Ca2Cu3Mn3Tc8O24 (Pmmm) was studied in r2SCAN+U, where its magnetization allowing for noncollinear spins equals 0.03 T and its m_net per magnetic atom (spins free to rotate) equals 0.08 μ_B.